crystal & space group & case & method & result \\
\hline
InSc$_{2}$N$_{3}$ & #164 & [0001] axis strained uniaxially by +1% & PBEsol & strain-induced change in total energy 1.174 meV atom⁻¹; uniaxial stress (+ tensile, − compressive) 3.442 GPa \\
Ni5GaBi & P4/mmm & - & r2SCAN & unscreened free-electron (Drude) plasma energy 3.08 eV; lowest unscreened intraband plasma energy over electric-field directions 2.93 eV; lowest plasmon frequency 16.07 eV; LSPR quality factor −ε′/ε″ (λ = 633 nm) 0.58; total solar absorptance of an opaque surface 34 %; daylight transmission at 10 nm thickness 26 % \\
MgCu$_{2}$SiTeSe$_{3}$ & #8 & - & r2SCAN & bulk modulus B$_{0}$ 62 GPa \\
chromium aluminium carbide MAX phase & - & - & BLYP & formation energy from the elements -0.14 eV atom⁻¹ \\